Computed values

ScInO$_{3}$ (scandium indium oxide) [R$\bar{3}$] by GGA-PBEsol -> unit cell volume (hexagonal axes, Z = 6) 391.9 Å³, volume per atom 13.06 Å³
In6AlSb7 [R3m] by PET-OMAD-S (machine-learned potential) -> unit cell volume (hexagonal axes) 1419 Å³, number of atoms in the cell 42
molybdenum(VI) oxide [Pbcm] by HISS -> unit cell volume 221.5 Å³, number of atoms in the cell 16, volume per atom 13.84 Å³
Na$_{2}$AlGaSe$_{4}$ (sodium aluminum gallium selenide) [I$\bar{4}$2m] by r2SCAN+D3(BJ)-ATM -> unit cell volume 361.2 Å³, number of formula units Z 2
HfSi$_{2}$GeO$_{8}$ [Cmm2] by GGA-PBEsol -> unit-cell volume 224.4 Å³, number of formula units Z 2
ordered Mg$_{0.2}$Zn$_{0.8}$S [I$\bar{4}$m2] by LDA -> unit-cell volume 387.9 Å³, number of atoms in the cell 20
SiSn [Pmma] by vdW-DF-C09 -> conventional cell volume 109.3 Å³, number of formula units Z 2
TaRu3 [Pm-3m] by vdW-DF2 -> volume of the unit cell (4 atoms) 63.69 Å³